DFT results

Crystal  Symmetry  Method  Remark  Result
CoFe  P-6m2  PET-OMat-S (machine-learned potential)  not the ground state  cell volume V (2 atoms) 19.98 Å³; volume per atom 9.990 Å³
MoAl  Cmmm  RPBE  -  cell volume V 62.31 Å³; number of atoms in the cell 4; volume per atom 15.58 Å³
CuAgAl2S2Se2  P1  r2SCAN meta-GGA  -  cell volume V 170.6 Å³; number of atoms in the cell 8
V2WCr3  Cmmm  r2SCAN meta-GGA  -  cell volume V 156.5 Å³; number of formula units Z 2; volume per atom 13.04 Å³
Rb4BaU3O12  Im-3m  r2SCAN meta-GGA  -  cell volume V (40 atoms) 701.2 Å³
PtPdNi2Ge4  Pm  GGA-PBEsol  -  cell volume V 116.5 Å³; number of atoms in the cell 8
cubic cesium tin tribromide  Pm-3m  PET-OMat-S (machine-learned potential)  -  cell volume V 205.6 Å³; number of formula units Z 1
beta-lutetium borate  -  GGA-PBEsol  -  cell volume V (hexagonal axes, Z = 6) 337.2 Å³
LaRuAl  C2/m  MACE-MPA-0 (machine-learned potential)  -  cell volume V (12 atoms) 270.7 Å³
Ba2SnNbO6  P4/mmm  SevenNet-l3i5 (machine-learned potential)  -  cell volume V (10 atoms) 146.9 Å³
mercuric selenide (HgSe)  P3221  GGA-PBE  doubtful  cell volume V (Z = 3) 179.3 Å³
MoNiP  P-62m  r2SCAN meta-GGA  -  cell volume V (Z = 3) 109.2 Å³